With r²SCAN, we obtain for L12 AgPd$_3$ (-2.25% biaxial strain in (001), no Poisson relaxation) a softest optical mode frequency at q = 0 (negative if unstable) of 149.6 cm-1.
Calculations on BaBrHO in P6$_3$mc with HSE (remark: doubtful: two programs disagree under PBEsol) yield a directionally averaged hole effective mass (harmonic mean) of 2.038 m_e.
Calculations on C$_5$H$_6$Cl$_2$GaN in P$\bar{1}$ with r2SCAN+rVV10 shifted to the HSE06 gap yield a n at 589 nm along the indicatrix axis 45° from the crystallographic c axis of 1.64, a principal refractive index at 589 nm (30° from a) of 1.82 and a n at 589 nm along the indicatrix axis 47° from the crystallographic c axis of 1.84.
With r2SCAN+U, we obtain for the (11$\bar{1}$) surface plane of F$_6$Ga$_2$Mn in C2/c (top layer F (out of GaF$_4$), then Ga, GaF$_3$ (out of GaF$_4$) and F) an occupied surface-state level above the bulk VBM of 0.70 eV, a bulk CBM minus lowest unoccupied surface-state energy of 0.12 eV and an isotropic surface stress f (tensile positive) of 0.4 N/m.